compound & space group & method & result \\
\hline
Ta3 Zr4 & P6/mmm & DFT-r2SCAN & mean Bader basin volume (Zr) 18.9 Å³; mean Bader basin volume (Ta) 23.7 Å³ \\
As3 Br4 P1 Sr8 & R$\bar{3}$m & r2SCAN+rVV10 & mean Bader basin volume (Sr) 20.8 Å³; mean Bader basin volume (As) 45.3 Å³; mean Bader basin volume (P) 43.1 Å³; mean Bader basin volume (Br) 42.7 Å³ \\
Al1 Mo4 O16 Rb5 & P1 & DFT-r2SCAN & mean Bader basin volume (Rb) 25.9 Å³; mean Bader basin volume (Al) 3.7 Å³; mean Bader basin volume (Mo) 11.4 Å³; mean Bader basin volume (O) 19.3 Å³ \\
Ba3 Lu2 O5 S1 & P4/mmm & DFT-r2SCAN & mean Bader basin volume (Ba) 24.7 Å³; mean Bader basin volume (Lu) 12.4 Å³; mean Bader basin volume (O) 15.2 Å³; mean Bader basin volume (S) 36.9 Å³ \\
LaMg2VN4 & Pmn21 & DFT-r2SCAN & mean Bader basin volume (La) 20.6 Å³; mean Bader basin volume (Mg) 5.4 Å³; mean Bader basin volume (V) 7.9 Å³; mean Bader basin volume (N) 18.2 Å³ \\
C$_{12}$H$_{17}$PS & P1 & r2SCAN+rVV10 & mean Bader basin volume (C) 10.4 Å³; mean Bader basin volume (H) 6.9 Å³; mean Bader basin volume (P) 7.8 Å³; mean Bader basin volume (S) 35.9 Å³ \\
ordered Ba$_{0.5}$Ca$_{0.5}$Au$_2$In & R$\bar{3}$m & DFT-r2SCAN & mean Bader basin volume (Ba) 27.8 Å³; mean Bader basin volume (Ca) 13.5 Å³; mean Bader basin volume (Au) 28.8 Å³; mean Bader basin volume (In) 21.9 Å³ \\
Hf2 Nb2 Zn1 & I4/mmm & DFT-r2SCAN & mean Bader basin volume (Hf) 17.3 Å³; mean Bader basin volume (Nb) 19.6 Å³; mean Bader basin volume (Zn) 19.9 Å³ \\
Au2 Ca1 Zn3 & P6/mmm & DFT-r2SCAN & mean Bader basin volume (Ca) 14.1 Å³; mean Bader basin volume (Au) 23.3 Å³; mean Bader basin volume (Zn) 16.4 Å³ \\
C$_{12}$H$_8$O$_{14}$Sr$_2$ & P$\bar{1}$ & r2SCAN+rVV10 & mean Bader basin volume (Sr) 16.4 Å³; mean Bader basin volume (H) 2.9 Å³; mean Bader basin volume (C) 7.2 Å³; mean Bader basin volume (O) 16.6 Å³ \\
AcMnTeO6 & Cc & r2SCAN+U & mean Bader basin volume (Mn) 8.0 Å³; mean Bader basin volume (Ac) 22.7 Å³; mean Bader basin volume (Te) 8.5 Å³; mean Bader basin volume (O) 14.8 Å³ \\
Tm5Re2O12 & C2/m & DFT-r2SCAN & mean Bader basin volume (Tm) 12.3 Å³; mean Bader basin volume (Re) 10.1 Å³; mean Bader basin volume (O) 13.0 Å³ \\
K2LiCdBr5 & Cmc21 & r2SCAN+rVV10 & mean Bader basin volume (K) 21.3 Å³; mean Bader basin volume (Li) 3.8 Å³; mean Bader basin volume (Cd) 17.4 Å³; mean Bader basin volume (Br) 39.7 Å³ \\
Rh3 Y4 Zn1 & P4/mmm & DFT-r2SCAN & mean Bader basin volume (Y) 15.2 Å³; mean Bader basin volume (Rh) 27.0 Å³; mean Bader basin volume (Zn) 22.6 Å³ \\
Sr2Pt4AlSi3 & P-4m2 & DFT-r2SCAN & mean Bader basin volume (Sr) 16.8 Å³; mean Bader basin volume (Pt) 26.0 Å³; mean Bader basin volume (Al) 7.2 Å³; mean Bader basin volume (Si) 13.7 Å³ \\
Ni$_3$(PO$_4$)$_2$ (nickel(II) phosphate) & Cmce & r2SCAN+U & mean Bader basin volume (Ni) 8.5 Å³; mean Bader basin volume (P) 2.8 Å³; mean Bader basin volume (O) 11.8 Å³ \\
Br4 Cs1 Fe1 Rb1 & P$\bar{1}$ & r2SCAN+U+rVV10 & mean Bader basin volume (Cs) 40.0 Å³; mean Bader basin volume (Rb) 28.4 Å³; mean Bader basin volume (Fe) 14.1 Å³; mean Bader basin volume (Br) 41.8 Å³ \\
Co16 La2 Ti1 & R3m & DFT-r2SCAN & mean Bader basin volume (La) 19.4 Å³; mean Bader basin volume (Ti) 9.5 Å³; mean Bader basin volume (Co) 12.9 Å³ \\
Cs1 O8 P2 Pt1 & R$\bar{3}$ & DFT-r2SCAN & mean Bader basin volume (Cs) 37.4 Å³; mean Bader basin volume (Pt) 11.5 Å³; mean Bader basin volume (P) 2.9 Å³; mean Bader basin volume (O) 15.3 Å³ \\
ReF$_5$ (rhenium pentafluoride) & C2/c & r2SCAN+rVV10 & mean Bader basin volume (Re) 10.1 Å³; mean Bader basin volume (F) 13.6 Å³ \\
LiLuCuAl & F-43m & DFT-r2SCAN & mean Bader basin volume (Li) 3.3 Å³; mean Bader basin volume (Lu) 16.1 Å³; mean Bader basin volume (Cu) 23.6 Å³; mean Bader basin volume (Al) 21.3 Å³ \\
Mo1 Nb14 Pt1 & P4/mmm & DFT-r2SCAN & mean Bader basin volume (Nb) 17.0 Å³; mean Bader basin volume (Mo) 19.2 Å³; mean Bader basin volume (Pt) 23.4 Å³ \\
Ag3 Ca2 Ga1 & Cm & DFT-r2SCAN & mean Bader basin volume (Ca) 14.9 Å³; mean Bader basin volume (Ag) 27.1 Å³; mean Bader basin volume (Ga) 23.9 Å³ \\
C$_{12}$H$_{12}$N$_2$O$_{16}$Yb$_2$ & P$\bar{1}$ & r2SCAN+rVV10 & mean Bader basin volume (N) 10.5 Å³; mean Bader basin volume (H) 4.6 Å³; mean Bader basin volume (Yb) 11.8 Å³; mean Bader basin volume (C) 5.9 Å³; mean Bader basin volume (O) 15.6 Å³ \\
NH$_4$NaMnP$_2$O$_7$·3H$_2$O & Cc & r2SCAN+U & mean Bader basin volume (Na) 8.2 Å³; mean Bader basin volume (Mn) 10.2 Å³; mean Bader basin volume (P) 2.9 Å³; mean Bader basin volume (O) 16.1 Å³; mean Bader basin volume (N) 15.3 Å³; mean Bader basin volume (H) 2.1 Å³ \\
Cu1 Mn2 Pt3 & Pmmm & DFT-r2SCAN & mean Bader basin volume (Mn) 10.0 Å³; mean Bader basin volume (Pt) 18.4 Å³; mean Bader basin volume (Cu) 10.6 Å³ \\
Ba1 H4 Pd1 & Cmcm & DFT-r2SCAN & mean Bader basin volume (Ba) 24.8 Å³; mean Bader basin volume (Pd) 19.1 Å³; mean Bader basin volume (H) 7.5 Å³ \\
Al2 C1 La6 O1 & Fm$\bar{3}$m & DFT-r2SCAN & mean Bader basin volume (La) 25.8 Å³; mean Bader basin volume (Al) 42.6 Å³; mean Bader basin volume (C) 16.9 Å³; mean Bader basin volume (O) 13.1 Å³ \\
CH5SeSBr3 & P1 & r2SCAN+rVV10 & mean Bader basin volume (C) 10.9 Å³; mean Bader basin volume (H) 5.6 Å³; mean Bader basin volume (Se) 24.9 Å³; mean Bader basin volume (S) 22.8 Å³; mean Bader basin volume (Br) 35.6 Å³ \\
Ba5PdAu2N & Cmc21 & DFT-r2SCAN & mean Bader basin volume (Ba) 30.8 Å³; mean Bader basin volume (Pd) 39.9 Å³; mean Bader basin volume (Au) 44.4 Å³; mean Bader basin volume (N) 22.2 Å³ \\
Ba2 O10 Ta2 Te1 & Pbca & DFT-r2SCAN & mean Bader basin volume (Ba) 24.9 Å³; mean Bader basin volume (Ta) 9.3 Å³; mean Bader basin volume (Te) 8.4 Å³; mean Bader basin volume (O) 14.9 Å³ \\
Pu3 Rb4 Sc1 Se8 & R$\bar{3}$m & r2SCAN+rVV10 & mean Bader basin volume (Rb) 28.4 Å³; mean Bader basin volume (Sc) 11.5 Å³; mean Bader basin volume (Pu) 21.8 Å³; mean Bader basin volume (Se) 37.4 Å³ \\